DFT results

Crystal & Space group & Theory & Result \\
\hline
Nb3Mo3SiGe & R3 & DFT-PBEsol & cell volume V (hexagonal axes) 370.0 Å³; number of formula units Z 3 \\
AuKSe & Cmcm & DFT-PBE & cell volume V (12 atoms) 389.0 Å³ \\
Si6W2Zr & C222 & r²SCAN+rVV10 & cell volume V (18 atoms) 256.0 Å³ \\
titania-II & Pbcn & GFN1-xTB (tight binding) & cell volume V (Z = 4) 109.9 Å³; volume per atom 9.156 Å³ \\
C15 ZrZn2 & Fd-3m & r²SCAN+D3 & cell volume V (Z = 8) 389.8 Å³ \\
Hf2MoO8Ti & C222 & PET-OMat-S (machine-learned potential) & cell volume V 320.8 Å³; number of atoms in the cell 24 \\
vysotskite (palladium(II) sulfide) & - & B3LYP & cell volume V (16 atoms) 291.8 Å³ \\
GeO8SiSnZr & I-4m2 & DFT (LDA) & cell volume V (24 atoms) 264.2 Å³ \\